{"compound": "AlGeTe2", "space_group": "R-3m", "method": "PBEsol", "formation energy [eV/atom]": -0.2}